We ran an optimally tuned hybrid (PBE-based) on Sc3AlO6 [No. 148] and found that its computed excess of the least direct gap over the band gap, by the optimally tuned hybrid is 0.04 eV, its tuned share of exact exchange at short range is 28.4 % and its spread of the Wannier function that it's tuned on is 1.03 Å². When ZnAl2GeN4 [No. 121] is calculated with an optimally tuned hybrid (PBE-based, with a spin-orbit correction), the computed excess of the least direct gap over the band gap, by the optimally tuned hybrid is 0.00 eV.